According to r²SCAN+rVV10, Bi₂Mn₂Ba(001) surface [I4/mmm, No. 139] (remark: may be polar) has a γ_surf of 1.0 J/m^2. According to r2SCAN meta-GGA, V₃Zr₂Si₄(100) surface [P2₁/c, No. 14] has a γ_surf of 2.1 J/m^2. At the r²SCAN+rVV10 level, PON(110) surface [Cc, No. 9] shows a γ_surf of 1.4 J/m^2. At the r2SCAN meta-GGA level, Pd₇MnP₂(103) surface [I4/mmm, No. 139] (terminated by a half-occupied layer of Pd, with Pd and Pd beneath) shows a γ_surf of 1.3 J/m^2. At the r²SCAN+rVV10 level, SnBaS₃(011) surface [Pnma, No. 62] shows a γ_surf of 0.6 J/m^2. According to r²SCAN+rVV10, RhNi₂Te₆(0001) surface [P3̄1m, No. 162] (terminated by 3 Te, with Ni₂Rh beneath) has a γ_surf of 0.3 J/m^2. At the r2SCAN meta-GGA level, Zn₁₁Sr(111) surface [I4₁/amd, No. 141] shows a γ_surf of 1.2 J/m^2. According to r2SCAN meta-GGA, Ti₂BaTe₄(201) surface [C2/m, No. 12] has a γ_surf of 0.3 J/m^2. According to r2SCAN meta-GGA, Ti₅N₂(111̄) surface [C2/c, No. 15] has a γ_surf of 2.4 J/m^2. At the r²SCAN+SOC level, La₂Ca₃(112̄0) surface [R3̄m, No. 166] (t_film = 7.5 Å) (remark: doubtful: it includes the strain energy of another functional's geometry) shows a γ_surf of 0.7 J/m^2. At the r2SCAN meta-GGA level, In₉Ni₄Nd₁₁(010) surface [Cmmm, No. 65] (nonmagnetic calculation) shows a γ_surf of 1.1 J/m^2. According to DFT-LDA, Sn₃Pb₃SeTe₅(110) surface [P2/m, No. 10] (t_film = 11.6 Å) (remark: doubtful: it includes the strain energy of another functional's geometry) has a γ_surf of 0.5 J/m^2.